With HSE06 with spin–orbit coupling, we obtain for holes in trigonal barium strontium telluride (Ba<sub>2</sub>SrTe<sub>3</sub>) [P-3m1] a Seebeck coefficient at 900 K and a carrier concentration of 1e+18 cm⁻³ of 616 μV/K, a Seebeck coefficient at 900 K and a carrier concentration of 1e+19 cm⁻³ of 418 μV/K, a Seebeck coefficient at 900 K and a carrier concentration of 1e+20 cm⁻³ of 228 μV/K and a Seebeck coefficient at 900 K and a carrier concentration of 1e+21 cm⁻³ of 86 μV/K.
Calculations on holes in Ag2MgGeTe4 [I-42m] with r2SCAN with spin–orbit coupling (remark: The undoped crystal's own electrons and holes change the coefficient by 10 μV/K or more up to 10¹⁸ per cm³ at 300 K, up to 10¹⁹ at 600 K and up to 10²⁰ at 900 K, and the second set's often at heavier doping and lower temperature too. Those values, of which some even have their sign reversed, hang on the gap, and on giving electrons and holes the same relaxation time. r2SCAN usually makes a gap too narrow. HSE06 gives these bands a gap of 0.60 eV) yield a Seebeck coefficient at 900 K and a carrier concentration of 1e+18 cm⁻³ of -25 μV/K, a Seebeck coefficient at 900 K and a carrier concentration of 1e+19 cm⁻³ of 73 μV/K, a Seebeck coefficient at 900 K and a carrier concentration of 1e+20 cm⁻³ of 234 μV/K and a Seebeck coefficient at 900 K and a carrier concentration of 1e+21 cm⁻³ of 117 μV/K.
With HSE06 with spin–orbit coupling, we obtain for electrons in tetragonal ScNbSi<sub>2</sub>O<sub>8</sub> [I-4m2] a Seebeck coefficient at 900 K and a carrier concentration of 1e+18 cm⁻³ of -806 μV/K, a Seebeck coefficient at 900 K and a carrier concentration of 1e+19 cm⁻³ of -608 μV/K, a Seebeck coefficient at 900 K and a carrier concentration of 1e+20 cm⁻³ of -410 μV/K and a Seebeck coefficient at 900 K and a carrier concentration of 1e+21 cm⁻³ of -212 μV/K.
With r2SCAN with spin–orbit coupling, we obtain for electrons in tetragonal BaAlGeF [P4/nmm] (remark: The undoped crystal's own electrons and holes change the coefficient by 10 μV/K or more up to 10²⁰ per cm³ at 300 K, up to 10²⁰ at 600 K and up to 10²⁰ at 900 K, and the second set's often at heavier doping and lower temperature too. Those values, of which some even have their sign reversed, hang on the overlap, and on giving electrons and holes the same relaxation time. r2SCAN can close a real gap. HSE06 gives these bands no gap) a Seebeck coefficient at 900 K and a carrier concentration of 1e+18 cm⁻³ of 34 μV/K, a Seebeck coefficient at 900 K and a carrier concentration of 1e+19 cm⁻³ of 34 μV/K, a Seebeck coefficient at 900 K and a carrier concentration of 1e+20 cm⁻³ of 26 μV/K and a Seebeck coefficient at 900 K and a carrier concentration of 1e+21 cm⁻³ of -49 μV/K.
With HSE06 with spin–orbit coupling, we obtain for holes in CaCl2·2H2O [Pbcn] a Seebeck coefficient at 900 K and a carrier concentration of 1e+18 cm⁻³ of 831 μV/K, a Seebeck coefficient at 900 K and a carrier concentration of 1e+19 cm⁻³ of 633 μV/K, a Seebeck coefficient at 900 K and a carrier concentration of 1e+20 cm⁻³ of 434 μV/K and a Seebeck coefficient at 900 K and a carrier concentration of 1e+21 cm⁻³ of 232 μV/K.
Calculations on electrons in monoclinic bismuth oxyselenide (Bi<sub>2</sub>O<sub>2</sub>Se) [C2/c] with r2SCAN with spin–orbit coupling (remark: The undoped crystal's own electrons and holes change the coefficient by 10 μV/K or more up to 10¹⁸ per cm³ at 900 K, and the second set's often at heavier doping and lower temperature too. Those values hang on the gap, and on giving electrons and holes the same relaxation time. r2SCAN usually makes a gap too narrow. HSE06 gives these bands a gap of 1.41 eV) yield a Seebeck coefficient at 900 K and a carrier concentration of 1e+18 cm⁻³ of -563 μV/K, a Seebeck coefficient at 900 K and a carrier concentration of 1e+19 cm⁻³ of -389 μV/K, a Seebeck coefficient at 900 K and a carrier concentration of 1e+20 cm⁻³ of -202 μV/K and a Seebeck coefficient at 900 K and a carrier concentration of 1e+21 cm⁻³ of -71 μV/K.
Calculations on electrons in CaMo2O7 [P21] with r2SCAN with spin–orbit coupling (remark: The electrons are so heavy that they may hop rather than move in bands, which the calculation assumes) yield a Seebeck coefficient at 900 K and a carrier concentration of 1e+18 cm⁻³ of -819 μV/K, a Seebeck coefficient at 900 K and a carrier concentration of 1e+19 cm⁻³ of -620 μV/K, a Seebeck coefficient at 900 K and a carrier concentration of 1e+20 cm⁻³ of -422 μV/K and a Seebeck coefficient at 900 K and a carrier concentration of 1e+21 cm⁻³ of -221 μV/K.
Calculations on electrons in orthorhombic zirconium nickel germanide (Zr<sub>3</sub>Ni<sub>4</sub>Ge<sub>4</sub>) [Immm] with HSE06 with spin–orbit coupling yield a Seebeck coefficient at 900 K and a carrier concentration of 1e+18 cm⁻³ of 20 μV/K, a Seebeck coefficient at 900 K and a carrier concentration of 1e+19 cm⁻³ of 20 μV/K, a Seebeck coefficient at 900 K and a carrier concentration of 1e+20 cm⁻³ of 19 μV/K and a Seebeck coefficient at 900 K and a carrier concentration of 1e+21 cm⁻³ of 7 μV/K.